Simulation summary

r2SCAN run on Tm(HCO2)3 [R3m] finished: m_h* (ab plane) = 30 m_e, c-axis hole mass m_h,c = 0.69 m_e
r2SCAN run on BaZnP2O7 [P-1] finished: hole eff. mass (27° from a) = 4.6 m_e, hole effective mass m_h* at 27° from the b* axis = 7.9 m_e, valence-band hole effective mass at an angle of 6° to the reciprocal axis c* = 47 m_e